First-principles data

Q: What does r2SCAN meta-GGA give for AmPN3 (C2221, no. 20)?
A: The magnetisation is 0.88 T and the spin polarisation at Fermi level is 100 %.

Q: What does r2SCAN meta-GGA give for Ni12PtGe3 (P4/mmm, no. 123)?
A: The magnetisation is 0.26 T and the spin polarisation at Fermi level is -67 %.

Task: estimate the r2SCAN meta-GGA result for AmZrF6 (Cmme, no. 67).
Answer: magnetisation 0.73 T

Task: estimate the r2SCAN meta-GGA result for YGe (I41/amd).
Answer: magnetisation 0.042 T and spin polarisation at Fermi level 21 %

Task: estimate the r2SCAN meta-GGA result for Sc4In3Sn (Pmma).
Answer: magnetisation 0.16 T and spin polarisation at Fermi level 55 %

Q: What does r²SCAN+U give for Co3PaO6 (P-1, no. 2)?
A: The magnetisation is 0.30 T.

Q: What does r²SCAN+rVV10 give for Ba2CeUSe6 (P21/c, no. 14)?
A: The magnetisation is 0.004 T and the spin polarisation at Fermi level is -11 %.

Q: What does r²SCAN+U give for K17Fe5O16 (Cm, no. 8)?
A: The magnetisation is 0.083 T.

Q: What does r2SCAN meta-GGA give for Ni15Zn4Ge (P4/mmm, no. 123)?
A: The magnetisation is 0.34 T and the spin polarisation at Fermi level is -59 %.

Task: estimate the r2SCAN meta-GGA result for CrFe2Rh2 (C2/c, no. 15).
Answer: magnetisation 0.66 T and spin polarisation at Fermi level -31 %

Q: What does r2SCAN meta-GGA give for Ce3NbO4S3 (Pbam, no. 55)?
A: The magnetisation is 0.18 T.

Q: What does r²SCAN+U give for Ce2PuO4Te (P4/mmm, no. 123)?
A: The magnetisation is 0.48 T and the spin polarisation at Fermi level is 100 %.

Task: estimate the r²SCAN+rVV10 result for BaN (C2/m, no. 12).
Answer: magnetisation 0.062 T and spin polarisation at Fermi level -27 %

Q: What does r2SCAN meta-GGA give for WFe14Ge (Cmmm, no. 65)?
A: The magnetisation is 2.10 T and the spin polarisation at Fermi level is -31 %.

Q: What does r2SCAN meta-GGA give for Fe6IrGe (P4/mmm, no. 123)?
A: The magnetisation is 2.02 T and the spin polarisation at Fermi level is -37 %.

Task: estimate the r²SCAN+rVV10 result for GdNb6Cl18 (R-3, no. 148).
Answer: magnetisation 0.15 T